Simulation summary

compound & space group & functional & μ_tot (excl. Pr 4f and Sm 4f moments) [μB per formula unit] \\
\hline
Ce₂PrSmN₄ & P2/m, no. 10 & DFT (r2SCAN) & 0.00 \\